{"compound": "ZrCu3Zn2", "space_group": "P63/mmc", "method": "DFT (r2SCAN)", "absolute value of the nuclear quadrupole coupling constant of zinc [MHz]": 8.57, "Zn NQR frequency ν_NQR (highest line) [MHz]": 2.57}
{"compound": "wurtzite indium(III) phosphide", "space_group": "P63mc, hexagonal", "system": "holes", "method": "HSE06 + spin-orbit coupling", "thermopower S with 1e+18 carriers/cm³ at 300 K [uV/K]": 470, "thermopower S with 1e+19 carriers/cm³ at 300 K [uV/K]": 283, "thermopower S with 1e+20 carriers/cm³ at 300 K [uV/K]": 127, "thermopower S with 1e+21 carriers/cm³ at 300 K [uV/K]": 42}
{"compound": "SrPd2In", "space_group": "R-3m, rhombohedral", "method": "SevenNet-l3i5 (machine-learned potential)", "Voigt–Reuss–Hill shear modulus [GPa]": 20.44, "polycrystalline Young's modulus (Hill) [GPa]": 53.88, "energy relative to the P63/mmc phase [meV per atom]": 0.61, "VRH Poisson's ratio": 0.318, "polycrystalline longitudinal sound velocity [km s⁻¹]": 3.280, "S-wave velocity of the polycrystalline material [km s⁻¹]": 1.693}
{"compound": "Y6Rh2C", "space_group": "P21/c, monoclinic", "method": "DFT (r2SCAN)", "elastic modulus c44 [GPa]": 32.0, "elastic modulus c55 [GPa]": 21.5, "elastic modulus c66 [GPa]": 33.8, "elastic modulus c15 [GPa]": -1.1, "elastic modulus c25 [GPa]": -0.1, "elastic modulus c35 [GPa]": -4.3}
{"compound": "Ba2Co6Pt3O14", "space_group": "R-3m, rhombohedral", "method": "r2SCAN+U", "theoretical density [g cm⁻³]": 7.66}
{"compound": "PdSi64", "space_group": "P-43m, cubic", "method": "DFT (r2SCAN)", "Pd 4d PDOS per atom integrated over occupied states": 9.4, "Pd 4d-band center vs. VBM (occupied states) [eV]": -3.64, "Si 3p PDOS per atom integrated over occupied states": 2.8, "Si 3p-band center vs. VBM (occupied states) [eV]": -3.70}
{"compound": "YNb2Ru2", "space_group": "I4/mmm", "method": "DFT (r2SCAN)", "elastic modulus c11 [GPa]": 215, "elastic modulus c12 [GPa]": 141, "elastic modulus c13 [GPa]": 125, "elastic modulus c33 [GPa]": 207, "elastic modulus c44 [GPa]": 31.4, "elastic modulus c66 [GPa]": 71.6}
{"compound": "PtIBrCl", "space_group": "C2", "method": "mBEEF", "remark": "doubtful: it includes the strain energy of another functional's geometry", "alloy formation enthalpy from the C2/c parent compounds PtI2Br and PtBrCl2 [meV per atom]": -19.11}
{"compound": "MgFeTi4O10", "space_group": "Amm2, orthorhombic", "method": "r2SCAN+U and HSE06", "strongest IR peak position [cm⁻¹]": 392, "maximum IR mode intensity [km/mol]": 4519, "total IR intensity [km/mol]": 22905, "highest polar LO phonon frequency [cm⁻¹]": 885}
{"compound": "NbIO4F2", "space_group": "P1, triclinic", "method": "rVV10", "theoretical density [g cm⁻³]": 4.463, "mean nearest-neighbour distance [angstrom]": 1.866, "a [angstrom]": 5.211, "unit-cell edge length b [angstrom]": 5.465, "c lattice constant [angstrom]": 5.572, "mean nearest-neighbour (NN) distance of iodine for a coordination number of 4 [angstrom]": 2.030}
{"compound": "α-PbO2-type germania", "space_group": "Pbcn, orthorhombic", "system": "point defect Li(i)", "method": "hybrid DFT (HSE06)", "donor level (+1/0) above E_v [eV]": 3.96, "donor level (+1/0) below E_c [eV]": 0.02}
{"compound": "SrMgAu2Sn2", "space_group": "P-3m1, trigonal", "method": "DFT (r2SCAN)", "lowest optical phonon frequency at Γ (imaginary shown as negative) [cm⁻¹]": 36.08}
{"compound": "Rb2TlAcF8", "space_group": "P2/m, monoclinic", "method": "DFT (r2SCAN)", "valence-band separation E_v1 − E_v2 [eV]": 0.00}
{"compound": "CuAl0.25Fe0.75S2", "space_group": "I-42d, tetragonal", "system": "randomly mixed alloy", "method": "DFT (r2SCAN)", "average nearest-neighbor distance d(Al–S) [angstrom]": 2.26, "average nearest-neighbor distance d(Fe–S) [angstrom]": 2.26}
{"compound": "Ca2Rh4SnSb3", "space_group": "P-4m2, tetragonal", "method": "DFT (r2SCAN)", "B_0 [GPa]": 110}
{"compound": "Ni2GaAs", "space_group": "Pmn21, orthorhombic", "method": "DFT (PBEsol)", "cell volume per atom [Å³ per atom]": 13.2}
{"compound": "Hf3ZrO8", "space_group": "P1", "system": "Zr vacancy", "method": "r2SCAN with HSE06 band edges", "donor level (+1/0) above E_v [eV]": 1.17, "donor level (+1/0) below E_c [eV]": 4.61, "acceptor level (0/−1) above E_v [eV]": 1.43, "acceptor level (0/−1) below E_c [eV]": 4.35, "double acceptor level (−1/−2) above E_v [eV]": 1.66, "double acceptor level (−1/−2) below E_c [eV]": 4.12}
{"compound": "Ta2Ni3Pt4", "space_group": "C2/m", "method": "DFT (r2SCAN)", "reflectivity for light of wavelength 450 nm [%]": 56, "reflectivity for light of wavelength 550 nm [%]": 55, "reflectivity for light of wavelength 633 nm [%]": 54, "reflectivity for light of wavelength 650 nm [%]": 54}
{"compound": "ZrGaSi2", "space_group": "I4/mmm, tetragonal", "method": "DFT (PBEsol)", "lowest optical phonon frequency at Γ (imaginary shown as negative) [cm⁻¹]": 89.76}
{"compound": "Rb3Cu2Cl7", "space_group": "Ccce", "method": "r2SCAN+rVV10", "remark": "without LO-TO splitting", "top zone-centre optical mode [cm⁻¹]": 316}
{"compound": "WCu2Ag", "space_group": "P4/mmm, tetragonal", "method": "DFT (r2SCAN)", "cell volume per atom [Å³ per atom]": 14.0}
{"compound": "BeCd4S5", "space_group": "I-4, tetragonal", "system": "+1.5% biaxial strain in the (001) plane", "method": "hybrid DFT (HSE06)", "a [angstrom]": 9.069, "c lattice constant [angstrom]": 5.582, "theoretical density [g cm⁻³]": 4.477, "mean nearest-neighbour distance [angstrom]": 2.342, "minimum distance from Be to its nearest neighbors [angstrom]": 2.145, "maximum distance from Be to its first-shell neighbors [angstrom]": 2.145}
{"compound": "skutterudite CeRu4P12", "method": "DFT (r2SCAN)", "Ce 5d PDOS per atom integrated over occupied states": 2.2, "Ce 5d-band center vs. VBM (occupied states) [eV]": -4.11, "Ce 4f PDOS per atom integrated over occupied states": 1.2, "Ce 4f-band center vs. VBM (occupied states) [eV]": -0.74, "Ru 4d PDOS per atom integrated over occupied states": 7.4, "Ru 4d-band center vs. VBM (occupied states) [eV]": -2.49}
{"compound": "MnAuAl2", "space_group": "P4/mmm", "method": "DFT (r2SCAN)", "reflectivity for light of wavelength 450 nm [%]": 59, "reflectivity for light of wavelength 550 nm [%]": 59, "reflectivity for light of wavelength 633 nm [%]": 62, "reflectivity for light of wavelength 650 nm [%]": 62}